Simulation summary

* LaAgS (space group P4/nmm): r²SCAN unit cell volume 146.4 Å³, number of formula units Z 2
* PaRa$_{2}$TlO$_{6}$ (space group C2/m): r²SCAN unit cell volume 344.2 Å³, number of atoms in the cell 20
* C$_{18}$H$_{28}$CoN$_{14}$O$_{2}$S$_{2}$ (space group P$\bar{1}$): r²SCAN+rVV10 unit-cell volume (65 atoms) 626.6 Å³
* SnRbS$_{4}$ (space group P2$_{1}$/c): r²SCAN+rVV10 unit cell volume (Z = 8) 1342 Å³
* SrCa2B12O21 (space group Pm): r²SCAN volume of the unit cell 589.0 Å³, number of atoms in the cell 72, volume per atom 8.180 Å³
* LuLaSe$_{3}$ (space group Pnma): HSE06 cell volume 551.7 Å³, number of atoms in the cell 20, volume per atom 27.59 Å³
* Ni$_{2}$FeTe (space group Cmcm): r²SCAN cell volume V (32 atoms) 486.4 Å³
* VAlTe$_{4}$ (space group P2/m): PBE+D3(BJ) conventional cell volume (Z = 1) 151.9 Å³